DFT results

We ran Boltzmann equation in the hybrid HSE06 on O3-type CrNaS2 (remark: without scattering by spins) and found that its ratio of the lattice thermal conductivity in HSE06 at 300 K in the best direction to that in the worst is 3.3, its lattice thermal conductivity in HSE06 at 300 K in the worst direction is 3.53 W/(m K) and its mean lattice thermal conductivity at 300 K by the Boltzmann equation in HSE06 is 8.94 W/(m K).